| compound | space group | system | functional | maximum host-atom displacement [Å] |
|---|---|---|---|---|
| IrZrY | No. 157 | neutral N interstitial defect (N<sub>i</sub>), supercell of 27 atoms | r2SCAN | 0.264 |
| CuSr | No. 62 | neutral Cu vacancy (VCu) (site 2 of 2), supercell of 32 atoms | r2SCAN | 0.236 |
| Al<sub>2</sub>Ta<sub>5</sub>TiC<sub>4</sub> | No. 164 | neutral Ta-on-Al antisite defect (TaAl), supercell of 48 atoms | r2SCAN | 0.068 |
| Ir<sub>5</sub>Sc<sub>2</sub>P<sub>2</sub> | No. 123 | neutral Ir vacancy (VIr) (12-fold site), supercell of 36 atoms | r2SCAN | 0.212 |
| RhRuTi<sub>2</sub> | No. 225 | neutral H interstitial defect (H<sub>i</sub>), supercell of 32 atoms | r2SCAN | 0.315 |
| Mg<sub>2</sub>CaAsSb | No. 156 | neutral Mg self-interstitial (Mg<sub>i</sub>), supercell of 45 atoms | r2SCAN | 0.184 |
| ZnHgC<sub>4</sub>N<sub>4</sub>Se<sub>4</sub> | No. 1 | neutral N self-interstitial (N<sub>i</sub>), supercell of 28 atoms | HSE06 | 0.719 |